Computed values

MgHf3Co4 [R-3m] / r2SCAN / energy above the convex hull 16 meV atom⁻¹ / cohesive energy 5.26 eV/atom / DOS(E_F) 0.34 per eV per atom / γ_band 6.40 mJ/(mol K²) / calculated density 10.89 g/cm3 / formation energy with SOC -0.310 eV/atom
Ni5Ge [C2/m, No. 12], (100) surface, slab thickness = 3.7 Å / PBEsol+DMFT / electronic specific-heat coefficient γ 106.32 mJ/(mol K²)
TiGe [Cmcm, No. 63], (001) surface, slab thickness = 5.5 Å / PBEsol+DMFT / electronic specific-heat coefficient γ 2.994 mJ/(mol K²)
Fe2NiPt9 [P4/mmm, No. 123] / r2SCAN / energy above the convex hull 13 meV atom⁻¹ / cohesive energy 5.66 eV/atom / DOS(E_F) 0.75 per eV per atom / γ_band 21.4 mJ/(mol K²) / calculated density 18.33 g/cm3 / formation energy with SOC -0.215 eV/atom
V2Se3Te [R3m, No. 160] / PBEsol+DMFT / electronic specific-heat coefficient γ 38.610 mJ/(mol K²)
Cr3SnS8 [R-3m, No. 166] / r2SCAN / energy above the convex hull 138 meV atom⁻¹ / cohesive energy 3.75 eV/atom / DOS(E_F) 0.56 per eV per atom / γ_band 15.8 mJ/(mol K²) / calculated density 3.69 g/cm3 / formation energy with SOC -0.636 eV/atom
MnRhAu2 [P4/mmm, No. 123] / r2SCAN / energy above the convex hull 13 meV atom⁻¹ / cohesive energy 4.10 eV/atom / DOS(E_F) 0.54 per eV per atom / γ_band 5.04 mJ/(mol K²) / calculated density 14.52 g/cm3 / formation energy with SOC -0.243 eV/atom
MnPtSbO6 [C2/c] / r2SCAN+U / C_v(50 K) 18.9 J/(mol K) / C_v(100 K) 57.6 J/(mol K) / C_v(200 K) 124.2 J/(mol K) / C_v(298 K) 163.8 J/(mol K) / C_v(600 K) 206.1 J/(mol K) / C_v(1000 K) 216.9 J/(mol K)
Fe3Sn [P63/mmc, No. 194] / PBEsol+DMFT / electronic specific-heat coefficient γ 143.44 mJ/(mol K²)
Sr2Au2Pb [Cmmm, No. 65] / r2SCAN / energy above the convex hull 0.0 meV atom⁻¹ / cohesive energy 3.42 eV/atom / DOS(E_F) 0.48 per eV per atom / γ_band 5.60 mJ/(mol K²) / calculated density 9.01 g/cm3 / formation energy with SOC -0.771 eV/atom
MgHfTiZnAl4 [Pmm2] / r2SCAN, harmonic / r2SCAN ratio of the top to the bottom of the first phonon gap (1 if gapless) 1 / zero-point energy (ZPE) calculated with r2SCAN 42.7 meV atom⁻¹ / S_vib(298 K, r2SCAN) 206.4 J/(mol K)
AgZn2F5 [Cmcm] / r2SCAN, harmonic / S_vib(298 K, r2SCAN) 234.4 J/(mol K) / highest Γ-point phonon frequency without LO-TO splitting (r2SCAN) 469 cm⁻¹ / r2SCAN most negative phonon frequency (0 if no imaginary modes) 0 cm⁻¹ / r2SCAN-calculated lowest optical vibrational frequency at Γ (minus sign for imaginary modes) 46 cm⁻¹ / centre of gravity of the r²SCAN vibrational density of states 226 cm⁻¹ / zero-point energy (ZPE) calculated with r2SCAN 42.0 meV atom⁻¹
Fe2Ni [Immm], -1% biaxial strain in the (010) plane / PBEsol+DMFT / electronic specific-heat coefficient γ 36.00 mJ/(mol K²)
Heusler Rh2MnGe / r2SCAN / vib. entropy (50 K) 8.4 J/(mol K) / vib. entropy (100 K) 37.2 J/(mol K) / vib. entropy (200 K) 89.6 J/(mol K) / vib. entropy (298 K) 125.6 J/(mol K) / vib. entropy (600 K) 193.2 J/(mol K) / vib. entropy (1000 K) 243.6 J/(mol K)
Sc4Co3Al16 [P4/mmm, No. 123] / r2SCAN / energy above the convex hull 32 meV atom⁻¹ / cohesive energy 4.29 eV/atom / DOS(E_F) 0.24 per eV per atom / γ_band 13.1 mJ/(mol K²) / calculated density 3.52 g/cm3
glassy Fe24Zr76 / r2SCAN (remark: a learned potential made the glass) / phonon entropy S_ph (T = 300 K) 4.70 k_B per atom / phonon zero-point energy 24.8 meV atom⁻¹
NiMn2Se5 [Cmcm, No. 63] / r2SCAN+rVV10 / energy above the convex hull 85 meV atom⁻¹ / cohesive energy 3.70 eV/atom / DOS(E_F) 0.31 per eV per atom / γ_band 5.76 mJ/(mol K²) / calculated density 5.62 g/cm3
Ba2Au3Zn4Ge [P-4m2, No. 115] / r2SCAN / energy above the convex hull 47 meV atom⁻¹ / cohesive energy 2.90 eV/atom / DOS(E_F) 0.42 per eV per atom / γ_band 9.9 mJ/(mol K²) / calculated density 8.87 g/cm3 / formation energy with SOC -0.500 eV/atom
MgGaSn2 [P4/mmm, No. 123] / r2SCAN / energy above the convex hull 174 meV atom⁻¹ / cohesive energy 2.70 eV/atom / DOS(E_F) 0.44 per eV per atom / γ_band 4.12 mJ/(mol K²) / calculated density 5.96 g/cm3 / formation energy with SOC 0.070 eV/atom
Hf3Fe2Ag [P4/mmm, No. 123] / r2SCAN / energy above the convex hull 89 meV atom⁻¹ / cohesive energy 5.31 eV/atom / DOS(E_F) 0.52 per eV per atom / γ_band 7.32 mJ/(mol K²) / calculated density 12.23 g/cm3 / formation energy with SOC -0.100 eV/atom
RhAsSe [P213, No. 198] / r2SCAN / wavenumber of the lowest-lying optical phonon at the Brillouin zone centre (negative if imaginary) 128.3 cm⁻¹ / directionally averaged linear coefficient of thermal expansion (CTE) at room temperature 7.339 ×10⁻⁶ K⁻¹ / mean Gruneisen parameter ⟨γ⟩ (300 K) 1.471 / isobaric heat capacity C_p at room temperature 69.48 J/(mol K) / S at 298.15 K 82.95 J/(mol K)
Au3NbSe2Te2 [Cmm2, No. 35] / r2SCAN / wavenumber of the lowest-lying optical phonon at the Brillouin zone centre (negative if imaginary) 31.66 cm⁻¹ / directionally averaged linear coefficient of thermal expansion (CTE) at room temperature 11.79 ×10⁻⁶ K⁻¹ / mean Gruneisen parameter ⟨γ⟩ (300 K) 0.854 / isobaric heat capacity C_p at room temperature 194.16 J/(mol K) / S at 298.15 K 357.36 J/(mol K)
Y2Rh6C [Fm-3m] / r2SCAN / energy above the convex hull 0.0 meV atom⁻¹ / cohesive energy 6.00 eV/atom / DOS(E_F) 0.68 per eV per atom / γ_band 14.49 mJ/(mol K²) / calculated density 9.95 g/cm3
Sr2Cu3ZnSb4 [P-4m2, No. 115] / r2SCAN / energy above the convex hull 21 meV atom⁻¹ / cohesive energy 3.20 eV/atom / DOS(E_F) 0.15 per eV per atom / γ_band 3.5 mJ/(mol K²) / calculated density 6.62 g/cm3 / formation energy with SOC -0.507 eV/atom